Computed values

When Co<sub>3</sub>Ti<sub>3</sub>Ge<sub>2</sub>Si (space group P-6) is calculated with GGA-PBEsol, the unit cell volume (9 atoms) is 117.3 Å³.
When MgZnP (space group C2/m) is calculated with PET-OMat-S (machine-learned potential), the unit cell volume is 226.6 Å³ and the number of formula units Z is 4.
We ran r2SCAN+rVV10 on sodium magnesium fluoride (NaMgF<sub>3</sub>) (space group Cmcm) and found that its unit cell volume (Z = 4) is 215.0 Å³.
We ran PET-MAD-S 1.6 (machine-learned potential) on MgHg3STe3 (space group Amm2) and found that its unit cell volume (16 atoms) is 521.2 Å³.
We ran rVV10 on BiCu<sub>4</sub>Ag<sub>2</sub>AsSe<sub>8</sub> (space group Amm2) and found that its unit cell volume (Z = 2) is 801.5 Å³.
When cadmium antimonide (CdSb<sub>2</sub>) (space group P2<sub>1</sub>/c) is calculated with r2SCAN+rVV10, the unit cell volume is 846.7 Å³ and the number of atoms in the cell is 24.
When TiHfCaSrO<sub>6</sub> (space group F-43m) is calculated with r²SCAN, the unit cell volume is 507.6 Å³ and the number of formula units Z is 4.
When Si<sub>5</sub>Ge<sub>2</sub>CSn<sub>2</sub> (space group Imm2) is calculated with PET-MAD-S 1.6 (machine-learned potential), the unit cell volume (Z = 2) is 418.0 Å³ and the volume per atom is 20.90 Å³.
When Hg<sub>2</sub>AsCl (space group P3m1) is calculated with GGA-PBEsol, the unit cell volume (Z = 1) is 104.5 Å³.
We ran GGA-PBE on In<sub>3</sub>P<sub>2</sub>As (space group Imm2) and found that its unit cell volume (12 atoms) is 329.5 Å³ and its volume per atom is 27.45 Å³.
When barium lanthanum sulfide (BaLa<sub>5</sub>S<sub>6</sub>) (space group C2/m) is calculated with r2SCAN+rVV10, the unit cell volume (24 atoms) is 628.1 Å³ and the volume per atom is 26.17 Å³.
We ran vdW-DF3-opt1 on Ga<sub>3</sub>InPSb<sub>3</sub> (space group Pmm2) and found that its unit cell volume is 222.8 Å³ and its number of formula units Z is 1.
When bismuth ruthenium oxide (BiRuO<sub>4</sub>) (space group Fdd2) is calculated with r²SCAN, the unit cell volume is 613.4 Å³, the number of atoms in the cell is 48 and the volume per atom is 12.78 Å³.
When Ni<sub>2</sub>La<sub>2</sub>AsP (space group P-6m2) is calculated with r²SCAN, the unit cell volume is 118.9 Å³ and the number of formula units Z is 1.
We ran MACE-MPA-0 (machine-learned potential) on zirconium platinum nickel silicide (ZrPtNiSi<sub>2</sub>) (space group F222) and found that its unit cell volume is 296.4 Å³ and its number of formula units Z is 4.
When molybdenum tungsten oxide (MoWO<sub>5</sub>) (space group Amm2) is calculated with GGA-PBE, the unit cell volume (14 atoms) is 188.5 Å³.
When MnB<sub>12</sub>C<sub>2</sub> (space group Imma) is calculated with GGA-PBE, the unit cell volume is 436.2 Å³ and the number of atoms in the cell is 60.
When Mg13Ir3 (space group R-3c) is calculated with r²SCAN, the unit cell volume (hexagonal axes, Z = 6) is 1866 Å³ and the volume per atom is 19.44 Å³.
When YSc<sub>2</sub>Ni<sub>3</sub> intermetallic (space group P4/mmm) is calculated with r²SCAN, the unit cell volume is 100.2 Å³ and the number of formula units Z is 1.
When Zr5C2N3 (space group C2/m) is calculated with GGA-PBEsol, the unit cell volume is 243.8 Å³, the number of formula units Z is 2 and the volume per atom is 12.19 Å³.
When Li<sub>4</sub>Ge<sub>3</sub>Te<sub>6</sub> (space group C2) is calculated with r2SCAN+rVV10, the unit cell volume (26 atoms) is 683.3 Å³.
When HgCu<sub>2</sub>GeSe<sub>2</sub>Te<sub>2</sub> (space group Fmm2) is calculated with SevenNet-l3i5 (machine-learned potential), the unit cell volume is 854.8 Å³ and the number of formula units Z is 4.
When CrW<sub>2</sub>TeO<sub>12</sub> (space group Imm2) is calculated with GGA-PBEsol, the unit cell volume (Z = 2) is 426.0 Å³.
When LiCo4O8 (space group R-3m) is calculated with r²SCAN, the unit cell volume (hexagonal axes, 39 atoms) is 390.0 Å³.
We ran r2SCAN+rVV10 on Cs3Zr2Cl9 (space group R-3c) and found that its unit cell volume (hexagonal axes) is 2484 Å³ and its number of atoms in the cell is 84.
When EuAcPd<sub>4</sub> intermetallic (space group F-43m) is calculated with r²SCAN, the unit cell volume is 488.6 Å³ and the number of formula units Z is 4.
We ran GGA-PBEsol on rhombohedral BiI<sub>3</sub> and found that its unit cell volume (hexagonal axes, Z = 6) is 1037 Å³.
We ran r²SCAN on barium iron telluride (BaFeTe<sub>3</sub>) (space group P2<sub>1</sub>/c) and found that its unit cell volume (Z = 8) is 1312 Å³.
When BAlP<sub>2</sub> (space group P-4m2) is calculated with GGA-PBE, the unit cell volume is 64.06 Å³ and the number of atoms in the cell is 4.
When CsZnSbBr6 (space group P312) is calculated with SCAN+rVV10, the unit cell volume (9 atoms) is 341.3 Å³.
We ran r²SCAN on Sb<sub>3</sub>Se<sub>2</sub> (space group R-3m) and found that its unit cell volume (hexagonal axes) is 427.4 Å³, its number of atoms in the cell is 15 and its volume per atom is 28.49 Å³.
We ran vdW-DF-cx on Ag2ZnGeTe4 (space group I-4) and found that its unit cell volume (16 atoms) is 483.6 Å³.